Computed values

[DFT-HSE06] MgSc2O (11-20) (R3m), 6.4 Å thick layer (remark: doubtful: it includes the strain energy of another functional's geometry): surface formation energy = 1.08 J/m²
[r²SCAN+rVV10] Cs2Te3 (101) (Cmc2_1): surface formation energy = 0.28 J/m²
[r²SCAN+U] Fe2TeO6 (iron tellurate) (P4_2/mnm), (110) surface plane, outermost layer 3 O, subsurface Fe4Te2O6: surface formation energy = 1.16 J/m²
[r²SCAN+rVV10] Tl3ZnCl5 (213) (I4/mcm): surface formation energy = 0.30 J/m²
[r²SCAN+U] TiV2O4 (Fd-3m), (100) surface, ending in half a plane of V2O4 over Ti: surface formation energy = 1.78 J/m²
[r²SCAN+rVV10] Cs2GeSe3 (110) (C2/m) (remark: perhaps lowered by a distortion): surface formation energy = 0.23 J/m²
[DFT-HSE06] K2PbSeTe (P21/m), (010) surface, 11.3 Å film: surface formation energy = 0.19 J/m²
[PET-MAD-S 1.6 (machine-learned potential)] MoRu7 (11-20) (P-6m2), 5.4 Å thick layer: surface formation energy = 3.39 J/m²
[DFT-r2SCAN] Y4ZrRuRhN (C2), (30-1) surface: surface formation energy = 1.35 J/m²
[DFT-r2SCAN] VCoB3 (Cmcm), (111) surface, no spin: surface formation energy = 2.64 J/m²
[DFT-r2SCAN] ThNi2Si2 (103) (P4/nmm), spin polarisation off: surface formation energy = 1.79 J/m²
[r²SCAN+rVV10] ThRh2In2 (131) (Cmc2_1): surface formation energy = 1.31 J/m²
[DFT-r2SCAN] Sc5Ge2Te2 (001) (Cmce), outermost layer a half layer of ScTe2, subsurface Ge: surface formation energy = 1.06 J/m²
[DFT-r2SCAN] Sm2Mn2Co15 (R-3m), (01-12) surface: surface formation energy = 2.06 J/m²
[DFT-r2SCAN] NpSi (001) (Cmcm), outermost layer Si, subsurface 2 Np: surface formation energy = 1.36 J/m²
[DFT-r2SCAN] IrNi5 (10-10) (P-62m), 7.5 Å thick layer (remark: doubtful: it includes the strain energy of another functional's geometry): surface formation energy = 2.23 J/m²
[SevenNet-0 (machine-learned potential)] HfNbMnCo (110) (F-43m), 6.5 Å thick layer: surface formation energy = 2.09 J/m²
[DFT-r2SCAN] Mg (I4/mmm), (100) surface, ending in Mg over Mg: surface formation energy = 0.79 J/m²; vs measured: Mg (P63/mmc): mean surface energy = 0.79 J/m²
[DFT-r2SCAN] Pb2CdUO8 (211) (Pmmm): surface formation energy = 0.75 J/m²
[r²SCAN+rVV10] GeIrSe (P21/c), (011) surface: surface formation energy = 1.52 J/m²
[DFT-r2SCAN] orthorhombic Y3Ge5 (010), outermost layer Ge, subsurface Y: surface formation energy = 0.82 J/m²
[DFT-r2SCAN] KLaNi4P4 (001) (P4/nmm), spin polarisation off: surface formation energy = 0.43 J/m²
[DFT-PBEsol] CoSi (cobalt monosilicide) (Pnma), (100) surface plane, 10.6 Å thick layer: surface formation energy = 3.17 J/m²
[PET-OMat-S (machine-learned potential)] Sr2PdAg (010) (P2_1/m), 4.6 Å thick layer: surface formation energy = 0.53 J/m²
[DFT-r2SCAN] VN (vanadium nitride) (I4_1md), (110) surface plane, 4.7 Å thick layer: surface formation energy = 3.32 J/m²
[DFT-PBEsol] HgZn2Se2Te (11-20) (P3m1), 8.4 Å thick layer: surface formation energy = 0.25 J/m²
[DFT-r2SCAN] antiperovskite manganese copper nitride (111) (Pm-3m), outermost layer a half layer of N, subsurface Mn3Cu: surface formation energy = 1.93 J/m²
[DFT-r2SCAN] Cu2Sb-type manganese aluminum germanide (100): surface formation energy = 1.30 J/m²
[DFT-r2SCAN] Nb3V7O20 (1-10) (Cm): surface formation energy = 0.86 J/m²
[DFT-r2SCAN] Sc3Rh2In3 (21-30) (P-62m): surface formation energy = 1.33 J/m²
[DFT (LDA)] AgInTe2 (Pna21), (010) surface, 13.6 Å film (remark: doubtful: it includes the strain energy of another functional's geometry): surface formation energy = 0.37 J/m²
[r²SCAN+rVV10] ThMo2Ge2C (102) (P4/mmm): surface formation energy = 1.92 J/m²